Calculated properties

formula  symmetry  functional  SO split-off energy [eV]  spin-splitting energy ΔE (VB) [meV]  valence-band spin-splitting coefficient α [eV Å]  energy separation of the spin-split conduction bands [meV]  spin-splitting parameter α of the conduction band [eV Å]
RbSc5S8  C2/m  r²SCAN with spin–orbit coupling  0.088  0.00  0.00  0.00  0.00